1. Zr2FeIr (P4/mmm): r2SCAN meta-GGA distance to the convex hull 84 meV per atom, cohesive energy E$_{c}$ 6.32 eV/atom, density of states at the Fermi energy 0.63 per eV per atom, unrenormalised electronic heat capacity coefficient 5.88 mJ/(mol K²), D$_{calc}$ 10.38 g/cm3, ΔE$_{f}$ with SOC -0.523 eV/atom
2. Mg-Cr-Rh compound Mg$_{2}$CrRh$_{9}$ (No. 123): r2SCAN meta-GGA distance to the convex hull 42 meV per atom, cohesive energy E$_{c}$ 4.84 eV/atom, density of states at the Fermi energy 0.91 per eV per atom, unrenormalised electronic heat capacity coefficient 25.7 mJ/(mol K²), D$_{calc}$ 10.17 g/cm3
3. Mn-Ni-Rh compound MnNi$_{6}$Rh$_{2}$ (No. 12): r2SCAN meta-GGA distance to the convex hull 40 meV per atom, cohesive energy E$_{c}$ 4.73 eV/atom, density of states at the Fermi energy 0.99 per eV per atom, unrenormalised electronic heat capacity coefficient 20.97 mJ/(mol K²), D$_{calc}$ 9.66 g/cm3
4. Hf-Zn-Al compound HfZn$_{2}$Al$_{3}$ (No. 65): r2SCAN meta-GGA distance to the convex hull 64 meV per atom, cohesive energy E$_{c}$ 3.57 eV/atom, density of states at the Fermi energy 0.25 per eV per atom, unrenormalised electronic heat capacity coefficient 3.48 mJ/(mol K²), D$_{calc}$ 6.74 g/cm3, ΔE$_{f}$ with SOC -0.228 eV/atom